Calculated properties

r2SCAN predicts that Sc₈MnZn₂ (C2/m) has an elastic constant (C44) of 47.3 GPa, an elastic constant (C55) of 13.9 GPa, an elastic constant (C66) of 45.6 GPa, an elastic constant (C15) of -1.2 GPa, an elastic constant (C25) of -1.3 GPa and an elastic constant (C35) of 3.1 GPa.
r2SCAN predicts that Ho3Os4Si13 (Pm-3n) has an elastic constant (C11) of 282 GPa, an elastic constant (C12) of 88.8 GPa and an elastic constant (C44) of 93.2 GPa.
r2SCAN gives BaCa₂Sn (Cmcm) an elastic constant (C11) of 45.0 GPa, an elastic constant (C12) of 14.2 GPa, an elastic constant (C13) of 26.0 GPa, an elastic constant (C22) of 44.9 GPa, an elastic constant (C23) of 9.2 GPa and an elastic constant (C33) of 26.2 GPa.
r2SCAN gives SrMgP₃O₂N₅ (P2₁/c) an elastic constant (C11) of 167 GPa, an elastic constant (C12) of 75.4 GPa, an elastic constant (C13) of 68.3 GPa, an elastic constant (C22) of 206 GPa, an elastic constant (C23) of 109 GPa and an elastic constant (C33) of 173 GPa.
r2SCAN gives tetracalcium trialuminate (I4̄3m) an elastic constant (C11) of 141 GPa, an elastic constant (C12) of 80.9 GPa and an elastic constant (C44) of 39.4 GPa.
r2SCAN predicts that Sc2Rh6P (Fm-3m) has an elastic constant (C11) of 308 GPa, an elastic constant (C12) of 149 GPa and an elastic constant (C44) of 55.9 GPa.
r2SCAN+U+rVV10 predicts that jokokuite (MnSO₄·5H₂O) has an elastic constant (C11) of 66.1 GPa, an elastic constant (C12) of 37.2 GPa, an elastic constant (C13) of 25.9 GPa, an elastic constant (C22) of 66.9 GPa, an elastic constant (C23) of 24.1 GPa and an elastic constant (C33) of 47.6 GPa.
r2SCAN+U gives Mn₂Si₂O₇ (C2/m) (remark: elastically unstable) an elastic constant (C46) of 54.5 GPa.
r2SCAN gives RbTmO₂ (R3̄m) an elastic constant (C11) of 212 GPa, an elastic constant (C12) of 56.9 GPa, an elastic constant (C13) of 37.4 GPa, an elastic constant (C33) of 173 GPa, an elastic constant (C44) of 36.8 GPa and an elastic constant (C14) of 7.5 GPa.
r2SCAN predicts that Mg3AgIn2 (P4/mmm) has an elastic constant (C11) of 64.8 GPa, an elastic constant (C12) of 42.4 GPa, an elastic constant (C13) of 51.0 GPa, an elastic constant (C33) of 53.3 GPa, an elastic constant (C44) of 15.9 GPa and an elastic constant (C66) of 26.2 GPa.
r2SCAN+U gives Ca₂Ni₃O₈ (C2/m) an elastic constant (C46) of -0.3 GPa.
r2SCAN predicts that GdInO3 (Pnma) has an elastic constant (C44) of 55.3 GPa, an elastic constant (C55) of 63.3 GPa and an elastic constant (C66) of 80.7 GPa.
r2SCAN+rVV10 predicts that Sr₂Mg₂Sb₃ (C2/m) has an elastic constant (C46) of -2.3 GPa.
r2SCAN+rVV10 predicts that PtC4O2N2H10Cl2 (P-1) has an elastic constant (C45) of -2.5 GPa, an elastic constant (C46) of -0.7 GPa and an elastic constant (C56) of -1.2 GPa.
r2SCAN+rVV10 predicts that Ba₂ZnSi₂S₇ (C2/c) has an elastic constant (C46) of -2.8 GPa.
r2SCAN predicts that LaV₃O₉ (C222₁) has an elastic constant (C11) of 117 GPa, an elastic constant (C12) of 41.9 GPa, an elastic constant (C13) of 12.7 GPa, an elastic constant (C22) of 75.7 GPa, an elastic constant (C23) of 3.1 GPa and an elastic constant (C33) of 69.7 GPa.
r2SCAN+rVV10 predicts that CuAlP₂S₆ (R3) has an elastic constant (C15) of 2.1 GPa.
r2SCAN predicts that ScNiIrZn (Pmmm) has an elastic constant (C44) of 101 GPa, an elastic constant (C55) of 93.1 GPa and an elastic constant (C66) of 79.9 GPa.
r2SCAN+rVV10 gives InZr2Te4 (P2/m) an elastic constant (C11) of 67.7 GPa, an elastic constant (C12) of 18.9 GPa, an elastic constant (C13) of 12.2 GPa, an elastic constant (C22) of 69.0 GPa, an elastic constant (C23) of 13.4 GPa and an elastic constant (C33) of 40.9 GPa.
r2SCAN gives Co₅Al (Cmmm) an elastic constant (C11) of 262 GPa, an elastic constant (C12) of 151 GPa, an elastic constant (C13) of 149 GPa, an elastic constant (C22) of 359 GPa, an elastic constant (C23) of 54.4 GPa and an elastic constant (C33) of 361 GPa.
r2SCAN predicts that Fe5Pd7 (C2/m) has an elastic constant (C44) of 66.8 GPa, an elastic constant (C55) of 32.2 GPa, an elastic constant (C66) of 77.5 GPa, an elastic constant (C15) of -21.2 GPa, an elastic constant (C25) of 16.8 GPa and an elastic constant (C35) of -0.1 GPa.
r2SCAN predicts that Sr3TaO6 (P21/c) has an elastic constant (C46) of -5.7 GPa.
r2SCAN+U gives K₃Ni₂O₄ (P2₁/m) an elastic constant (C44) of 22.5 GPa, an elastic constant (C55) of 27.8 GPa, an elastic constant (C66) of 13.0 GPa, an elastic constant (C15) of 2.5 GPa, an elastic constant (C25) of -5.6 GPa and an elastic constant (C35) of 16.3 GPa.
r2SCAN+rVV10 gives La₄PtAsTe₂ (P2/m) an elastic constant (C11) of 87.9 GPa, an elastic constant (C12) of 45.8 GPa, an elastic constant (C13) of 45.3 GPa, an elastic constant (C22) of 103 GPa, an elastic constant (C23) of 49.8 GPa and an elastic constant (C33) of 92.2 GPa.